Q: What does an estimate of Ce³⁺'s light (r2SCAN+U ΔSCF and a learned potential's force constants, scaled to measurement) give for Y₂Be₂SiO₇ (P2₁, no. 4)?
A: The est. Ce(III) 5d-to-4f transition energy in emission is 3.00 eV.

Q: What does HSE06 + SOC give for the interface of InP with InₓAl₁₋ₓP (x = 0.75) on a (001) InP substrate?
A: The CBO (In₀.₇₅Al₀.₂₅P − InP) is 0.330 eV, the VBO (InP − In₀.₇₅Al₀.₂₅P) is 0.044 eV, the theoretical bandgap of InP is 1.384 eV and the theoretical bandgap of In₀.₇₅Al₀.₂₅P is 1.759 eV.

Task: estimate the AM05 result for CoRuPd₂Si₂ (P4̄m2, no. 115) (remark: doubtful: it includes the strain energy of another functional's geometry).
Answer: CoPdSi–RuPdSi mixing energy (P4/nmm endmembers as reference) -7.750 meV per atom

Q: What does DFT-HSE06 give for a (201̄) slab of Ba₂Pd(AsO₄)₂ (C2/m, no. 12) (top layer Ba, then O, from the bulk band edges)?
A: The conduction band minimum below the vacuum level is 1.9 eV.